DFT results

[r2SCAN meta-GGA] Ti5MoIr6 (Immm, orthorhombic): rigidity modulus = 117 GPa, elastic modulus (E) = 304 GPa, Poisson ratio = 0.30, volumetric mass density = 13.9 g/cm3, bulk modulus B = 257 GPa, elastic anisotropy (universal index) = 0.20
[r²SCAN+U+rVV10] Ca2NiF6 (P-3, trigonal): rigidity modulus = 52 GPa, elastic modulus (E) = 135 GPa
[r²SCAN+rVV10] SrLaAsS (R3m, rhombohedral): rigidity modulus = 37.7 GPa, elastic modulus (E) = 93.2 GPa, Poisson ratio = 0.24, volumetric mass density = 4.83 g/cm3, bulk modulus B = 58.9 GPa, elastic anisotropy (universal index) = 0.46
[r2SCAN meta-GGA] MnNi2Al3 (P4/mmm, tetragonal): rigidity modulus = 78.6 GPa, elastic modulus (E) = 196 GPa, Poisson ratio = 0.25, volumetric mass density = 5.64 g/cm3, bulk modulus B = 131 GPa, elastic anisotropy (universal index) = 2.1
[r2SCAN meta-GGA] Cs3SI (Pnma, orthorhombic): rigidity modulus = 4 GPa, elastic modulus (E) = 11 GPa
[r2SCAN meta-GGA] Sc5Ir2Ga5 (Immm): rigidity modulus = 67 GPa, elastic modulus (E) = 167 GPa
[r2SCAN meta-GGA] CaRhTeO6 (P-31c, trigonal): rigidity modulus = 55.2 GPa, elastic modulus (E) = 142 GPa, Poisson ratio = 0.29, volumetric mass density = 5.22 g/cm3, bulk modulus B = 100 GPa, elastic anisotropy (universal index) = 0.75
[r2SCAN meta-GGA] IrCuZn (C2/m, monoclinic): rigidity modulus = 70 GPa, elastic modulus (E) = 189 GPa
[r2SCAN meta-GGA] MgPt7Sb2P2 (I4/mmm, tetragonal): rigidity modulus = 57.8 GPa, elastic modulus (E) = 154 GPa, Poisson ratio = 0.33, volumetric mass density = 12.9 g/cm3, bulk modulus B = 155 GPa, elastic anisotropy (universal index) = 0.86
[r2SCAN meta-GGA] apatite-type Ba5V3O12Cl: rigidity modulus = 29.5 GPa, elastic modulus (E) = 76.1 GPa, Poisson ratio = 0.29, volumetric mass density = 4.71 g/cm3, bulk modulus B = 60.3 GPa, elastic anisotropy (universal index) = 0.07
[r2SCAN meta-GGA] Ba2Pt6GaSi (R-3m, rhombohedral): rigidity modulus = 30.5 GPa, elastic modulus (E) = 84.2 GPa, Poisson ratio = 0.38, volumetric mass density = 12 g/cm3, bulk modulus B = 117 GPa, elastic anisotropy (universal index) = 1.3
[r2SCAN meta-GGA] hexagonal Mg2Ni: rigidity modulus = 31.4 GPa, elastic modulus (E) = 81.9 GPa, Poisson ratio = 0.31, volumetric mass density = 3.55 g/cm3, bulk modulus B = 70.7 GPa, elastic anisotropy (universal index) = 0.53; vs experiment: density 3.46 g/cm³ (Mg2Ni type)
[r2SCAN meta-GGA] TmAgSn (P63mc): rigidity modulus = 45.5 GPa, elastic modulus (E) = 115 GPa, Poisson ratio = 0.26, volumetric mass density = 9.51 g/cm3, bulk modulus B = 79.7 GPa, elastic anisotropy (universal index) = 0.20
[r²SCAN+rVV10] Zn2BeSe3 (Imm2): rigidity modulus = 37 GPa, elastic modulus (E) = 94 GPa
[r2SCAN meta-GGA] Dy4MgCo (F-43m, cubic): rigidity modulus = 21 GPa, elastic modulus (E) = 57 GPa
[r2SCAN meta-GGA] Mn2CoB2 (P4/mbm): rigidity modulus = 160 GPa, elastic modulus (E) = 386 GPa, Poisson ratio = 0.21, volumetric mass density = 6.97 g/cm3, bulk modulus B = 221 GPa, elastic anisotropy (universal index) = 0.34
[r2SCAN meta-GGA] ZrRh6Zn (P4/mmm, tetragonal): rigidity modulus = 97 GPa, elastic modulus (E) = 256 GPa
[r²SCAN+rVV10] IrSbS4 (C2/m, monoclinic): rigidity modulus = 31.3 GPa, elastic modulus (E) = 76.0 GPa, Poisson ratio = 0.22, volumetric mass density = 5.87 g/cm3, bulk modulus B = 26.8 GPa, elastic anisotropy (universal index) = 6.5
[r2SCAN meta-GGA] Y2Pt4GeSi3 (P-4m2, tetragonal): rigidity modulus = 41.7 GPa, elastic modulus (E) = 115 GPa, Poisson ratio = 0.38, volumetric mass density = 10.6 g/cm3, bulk modulus B = 161 GPa, elastic anisotropy (universal index) = 2.0
[r²SCAN+rVV10] MgGa2Se4 (R-3m): rigidity modulus = 20.6 GPa, elastic modulus (E) = 52.2 GPa, Poisson ratio = 0.27, volumetric mass density = 4.74 g/cm3, bulk modulus B = 34.3 GPa, elastic anisotropy (universal index) = 1.2
[r2SCAN meta-GGA] La2Co2AlC (Immm, orthorhombic): rigidity modulus = 31 GPa, elastic modulus (E) = 83 GPa
[r2SCAN meta-GGA] TaIr2 (Cmmm, orthorhombic): rigidity modulus = 150 GPa, elastic modulus (E) = 390 GPa, Poisson ratio = 0.30, volumetric mass density = 20.6 g/cm3, bulk modulus B = 324 GPa, elastic anisotropy (universal index) = 0.76
[r2SCAN meta-GGA] LaRhSn2 (Cmcm, orthorhombic): rigidity modulus = 34.2 GPa, elastic modulus (E) = 91.2 GPa, Poisson ratio = 0.33, volumetric mass density = 8.17 g/cm3, bulk modulus B = 90.7 GPa, elastic anisotropy (universal index) = 1.6
[r²SCAN+rVV10] Cu3HgTe2 (C2/m, monoclinic): rigidity modulus = 9 GPa, elastic modulus (E) = 25 GPa
[r2SCAN meta-GGA] Zr3NiN (Cmcm): rigidity modulus = 84.6 GPa, elastic modulus (E) = 217 GPa, Poisson ratio = 0.28, volumetric mass density = 7.12 g/cm3, bulk modulus B = 164 GPa, elastic anisotropy (universal index) = 0.11
[r²SCAN+U] Ni2Ge3O8 (C2/m, monoclinic): rigidity modulus = 80 GPa, elastic modulus (E) = 207 GPa
[r2SCAN meta-GGA] MgAl2GeO6 (R-3, rhombohedral): rigidity modulus = 139 GPa, elastic modulus (E) = 348 GPa
[r2SCAN meta-GGA] La2Au3Ga (Pmm2): rigidity modulus = 25.4 GPa, elastic modulus (E) = 69.0 GPa, Poisson ratio = 0.36, volumetric mass density = 10.9 g/cm3, bulk modulus B = 74.7 GPa, elastic anisotropy (universal index) = 0.47
[r²SCAN+U] SrCa3Cr4O8 (P4/mmm, tetragonal): rigidity modulus = 82 GPa, elastic modulus (E) = 203 GPa
[r2SCAN meta-GGA] MoMn8Ru3 (P3m1, trigonal): rigidity modulus = 98.0 GPa, elastic modulus (E) = 237 GPa, Poisson ratio = 0.21, volumetric mass density = 9.00 g/cm3, bulk modulus B = 134 GPa, elastic anisotropy (universal index) = 0.10
[r2SCAN meta-GGA] Cd2Te3O8 (C2): rigidity modulus = 12 GPa, elastic modulus (E) = 32 GPa
[DFT (PBEsol)] Zr2CoCuSn2 (P-4m2, tetragonal): rigidity modulus = 74 GPa, elastic modulus (E) = 186 GPa